BaNO2Cl (Pmmn, No. 59) by r2SCAN+rVV10 → unit cell volume (10 atoms) 186.5 Å³
RaTiO3 (P63/mmc) by hybrid DFT (HSE06) → unit cell volume (Z = 2) 154.5 Å³
IrCaSr3 (C2/c, No. 15) by r2SCAN+rVV10 → unit cell volume 1658 Å³, number of atoms in the cell 40, volume per atom 41.44 Å³
AlCo2Th2C (Immm, No. 71) by DFT (r2SCAN) → unit cell volume (Z = 2) 219.7 Å³
Sr2CN2F2 (P-3m1) by DFT (LDA) → unit cell volume (Z = 1) 110.7 Å³
Fe4ZrSiGe (Cmmm, No. 65) by hybrid DFT (HSE06) (remark: doubtful) → unit cell volume 403.3 Å³, number of atoms in the cell 28
Tl2CuAsO4 (P21) by DFT (r2SCAN) → unit cell volume 276.5 Å³, number of formula units Z 2
Ru3Co (P6_3/mmc, No. 194) by DFT (r2SCAN) → unit cell volume (8 atoms) 102.2 Å³